Calculated properties

PBEsol gives 1T-nickel ditelluride in P-3m1, trigonal a unit cell volume of 65.33 Å³ and a number of formula units Z of 1. r²SCAN gives Zr3IrAu2Zn3 in P-62m, hexagonal a cell volume (Z = 1) of 158.0 Å³ and a volume per atom of 17.56 Å³. PET-OMat-S (machine-learned potential) gives B2 RuAl in Pm-3m a volume of the conventional unit cell (2 atoms) of 27.14 Å³. PET-OMat-S (machine-learned potential) gives IrPd5Si3 in I-4m2, tetragonal a volume of the conventional unit cell (Z = 2) of 278.9 Å³. r2SCAN+D3(BJ) predicts that CSbO3 in R-3m, rhombohedral has a cell volume V (hexagonal axes) of 385.3 Å³, a number of formula units Z of 6 and a volume per atom of 12.84 Å³. r2SCAN+SOC gives Cu3Sc3SiSe8 in P-4, tetragonal a volume of the conventional unit cell of 369.4 Å³ and a number of atoms in the cell of 15. r²SCAN predicts that 4H hexagonal metallic silver has a unit cell volume (4 atoms) of 69.38 Å³ and a volume per atom of 17.34 Å³. r²SCAN predicts that CsCrSbO6 in P21/m, monoclinic has a conventional cell volume (Z = 2) of 323.3 Å³. HSEsol predicts that BaCd3Zn8Te12 in P1 has a unit cell volume of 734.4 Å³, a number of formula units Z of 1 and a volume per atom of 30.60 Å³. PBE predicts that BaGa4 in I4/mmm has a cell volume of 230.9 Å³ and a number of formula units Z of 2. SevenNet-l3i5 (machine-learned potential) gives YRhC2 in C2, monoclinic a unit-cell volume (8 atoms) of 108.1 Å³. PET-OMAD-S+D3(BJ) (machine-learned potential) predicts that Mg2Zn2SeTe3 in Pmm2, orthorhombic has a cell volume V of 222.7 Å³ and a number of formula units Z of 1.